Simulation summary

trigonal Na2VO2 in P-3m1, #164 | r2SCAN | net magnetic moment μ: 0.00 μ_B/atom
tetragonal La2Bi2Ti3O12 in I4/mmm, #139 | r2SCAN | net magnetic moment μ: 0.00 μ_B/atom
orthorhombic Gd(OH)3·H2O in Pmn2_1, #31 | r2SCAN+rVV10 (remark: the magnetic order is undecided) | net magnetic moment μ: 0.00 μ_B/atom
Zr5Te2 in I4/mmm | rev-vdW-DF2 | net magnetic moment μ: 0.00 μ_B/atom
orthorhombic NaBi(CO3)2 in Pmc2_1, #26 | HSE06 | net magnetic moment μ: 0.00 μ_B/atom
tetragonal CsRbBr6 in I422, #97 | r2SCAN | net magnetic moment μ: 0.00 μ_B/atom
trigonal YFeSbO6 in P312, #149 | r2SCAN+U (remark: the magnetic order is undecided) | net magnetic moment μ: 0.44 μ_B/atom
orthorhombic NaFeF3 in Cmcm, #63, (110) slab, film thickness 9.0 Å | r2SCAN+rVV10 | net magnetic moment μ: 0.80 μ_B/atom
LaRu2IrBe2 in Cmmm | r2SCAN | net magnetic moment μ: 0.00 μ_B/atom
tetragonal CaRu4Zn2Ge2 in I4/mmm, #139 | r2SCAN | net magnetic moment μ: 0.38 μ_B/atom
CONBr in Cmc21 | HSE06+D3 | net magnetic moment μ: 0.00 μ_B/atom
TiTcAl6 in P4/mmm | r2SCAN (remark: the magnetic order is undecided) | net magnetic moment μ: 0.00 μ_B/atom
IrBe2 in Cmcm | r2SCAN | net magnetic moment μ: 0.00 μ_B/atom
orthorhombic LaMnO3 in Pnma, #62 | PBE | net magnetic moment μ: 0.80 μ_B/atom
Ba6PbSn2 in P-62m | r2SCAN+rVV10 | net magnetic moment μ: 0.00 μ_B/atom
orthorhombic LaSi in Cmcm, #63 | r2SCAN (remark: the magnetic order is undecided) | net magnetic moment μ: 0.07 μ_B/atom